DFT results

- tetragonal Cs4InI5 (I4): the RPA on a reaction (on r²SCAN's orbitals) RPA energy of the decomposition reaction yielding solid I 0.75 eV per I atom